Calculated properties

[DFT-r2SCAN] W-Co-Ni compound WCo₄Ni₁₅ (P4/mmm, No. 123): sizes of spin moments (with spin-orbit coupling, Co) = 2.11 μB
[DFT-PBEsol] Sr₆SeTe₅ (C2/m, No. 12): mean distance from the Sr site to its 6 nearest neighbours = 3.271 Å
[DFT-r2SCAN] ordered RbMg₀.₅Zn₀.₅F₃ (P4/mmm, No. 123): field gradient Vzz (Rb) = 0.193 ×10²¹ V/m², field gradient's asymmetry (Rb) = 0.87, quadrupole coupling size (Rb) = 0.623 MHz, highest NQR line (Rb) = 0.349 MHz, field gradient Vzz (Mg) = 0.131 ×10²¹ V/m², field gradient's asymmetry (Mg) = 0.00
[r2SCAN+U] Sr₃Cr₂O₇ (strontium chromium oxide) (I4/mmm, No. 139): density = 5.41 g/cm³, energy above competing phases = 6 meV/atom
[DFT-r2SCAN] ordered Mg₀.₄Zn₀.₆Te (I-4m2, No. 119), +1.5% uniaxial strain along [110], other dimensions held: lowest optical phonon at the zone centre (negative if imaginary) = 35.46 cm⁻¹, mean electronic relative permittivity = 6.554, long-wavelength refractive index (mean over directions) = 2.560
[r2SCAN+rVV10] Sr₅P₃H (P6₃/mcm, No. 193): formation energy = -1.2 eV/atom
[DFT-HSE06] Ta-Zn compound TaZn₃ (P4/mmm, No. 123), W_{Ta}, 1 in 8: density of states within about 0.4 eV of the Fermi level = 0.224 states/eV per atom
[DFT-r2SCAN] Eu₂GeOsO₈ (C2, No. 5), at 300 K: cubic forces at classical thermal displacements percent of harmonic = 16, four phonon percent of heat carrying phonons scattering = 4, tunnelling percent of conductivity = 6
[DFT-r2SCAN] CaNi₅Ge₃ (calcium nickel germanide) (P4/mbm, No. 127): states at the Fermi level = 0.41 per eV per atom
[r2SCAN+rVV10] C₈H₂CdCl₂O₄ (P2₁/c, No. 14): field gradient Vzz (Cd) = 3.68 ×10²¹ V/m², field gradient's asymmetry (Cd) = 0.69
[DFT-r2SCAN] Mg₀.₇₅Zn₀.₂₅TiO₃ (R-3, No. 148), random alloy: formation energy = -3.1 eV/atom
[r2SCAN+U] Ba₂NiFe₁₀Sn₂O₂₂ (P-3m1, No. 164), at 300 K: frequency below which heat is carried (50%) = 59 cm-1, frequency below which heat is carried (90%) = 215 cm-1